* C13H8N2O5 in No. 43: r2SCAN+rVV10 shifted to the HSE06 gap RI (long-wavelength limit) 1.83, electronic dielectric constant 3.37, refractive index at 589 nm 1.91, long-wavelength Δn 0.182, birefringence at 589 nm 0.202, reciprocal dispersive power 14
* Ba8In8O19 in No. 8: r2SCAN shifted to the HSE06 gap theoretical absorption threshold measured from the band-gap energy 0.29 eV, threshold energy for direct absorption of 10 per micrometer 3.53 eV, direct optical absorption coefficient α at λ = 589 nm 0.00 per μm, ideal solar conversion efficiency of a 0.5 micron thick PV cell without phonon-assisted absorption 6.3 %
* PuPtH6 in No. 166: r2SCAN perceptual lightness L* 43, colour parameter a* 7, b* coordinate in CIELAB colour space -1, CIE 1976 a,b chroma 7
* CeCl3F in No. 12: r2SCAN+rVV10 E_above_hull 35 meV per atom, cohesion energy 4.53 eV/atom, crystal density 3.84 g/cm³
* Fe2Rh6Ir in C2/m: r2SCAN ρ × λ (worst axis) 19.0 ×10⁻¹⁶ Ω m²
* Y3Pt2Si3 in No. 63, arsenic-for-silicon substitution (AsSi) (9-fold site), substituted fraction x = 1/18: PBEsol substitution energy -0.53 eV
* TiNi4Ga in No. 12: r2SCAN closest Ni–Ga contact distance 2.50 Å, smallest nickel–nickel separation d_min 2.50 Å, closest Ti–Ni contact distance 2.50 Å
* MoAs2S(0 0 1) slab in No. 2: r2SCAN electron work function 4.63 eV
* Sr7CaMn4Fe4O24 in No. 160: r2SCAN+U N(E_F) 0.19 per eV per atom
* Aem2 Ta3S2(010) on Fd-3m ZrW2(110): r2SCAN+rVV10 work of separation per unit area 2.50 J m⁻², shortest film–substrate distance 2.42 Å, Φ(Ta3S2) − Φ(ZrW2) 0.85 eV
* Nb3TiCN2 in No. 44: HISS near-Fermi-level density of states (DOS, window half-width ≈ 0.2 eV) 0.297 states/eV per atom
* LaGaSe2 in No. 6: r2SCAN theoretical E_gap 0.78 eV
* MgPd4Ga3 in No. 166: r2SCAN formation energy per atom -0.65 eV/atom
* FrRb3Se2 in No. 115, neutral francium vacancy (VFr), 24-atom supercell, referenced to the pure elements: MS-B86bl (remark: doubtful: it includes the strain energy of another functional's geometry) defect formation enthalpy ΔH_f 2.14 eV
* ZrPd7As2 in I4/mmm: r2SCAN modulus of rigidity 43.6 GPa, Young's modulus 120 GPa, Poisson ratio 0.38, crystal density 9.92 g/cm³, bulk modulus under hydrostatic loading 160 GPa, elastic anisotropy index Aᵁ 0.62
* Co2PtNi in I4/mmm, -3% biaxial strain in the (100) plane, other dimensions held: PET-OMat-S (machine-learned potential) softest optical mode frequency at q = 0 (negative if unstable) 182.3 cm⁻¹
* YbCuPb in No. 194: r2SCAN formation energy per atom -0.38 eV/atom
* CdZnTeSe in No. 156: r2SCAN+rVV10 ⟨q_Bader⟩(Cd) 0.62 e, ⟨q_Bader⟩(Zn) 0.80 e, ⟨q_Bader⟩(Te) -0.60 e, ⟨q_Bader⟩(Se) -0.82 e
* ZnAl2O4 spinel, neutral oxygen vacancy (VO), O-rich chemical potentials: r2SCAN defect formation enthalpy ΔH_f 6.29 eV
* Ba6Bi3O(1 1 0) slab in No. 36, top layer Ba, then Bi and Ba: r2SCAN+rVV10 electron work function 2.61 eV
* YMnInS3 in No. 62: r2SCAN E_above_hull 84 meV per atom, cohesion energy 4.51 eV/atom, crystal density 4.33 g/cm³
* NaLiSb2S4 in No. 5: r2SCAN E_above_hull 14 meV per atom, cohesion energy 3.23 eV/atom, crystal density 3.60 g/cm³, DFT+SOC formation energy -0.777 eV/atom
* Tm3S4 in Cmmm: r2SCAN+rVV10, from the optical spectrum plasma frequency of the conduction electrons 3.97 eV
* PdAg in No. 141: r2SCAN optical reflectivity R at 450 nm 53 %, optical reflectivity R at 550 nm 59 %, optical reflectivity R at 633 nm 62 %, optical reflectivity R at 650 nm 63 %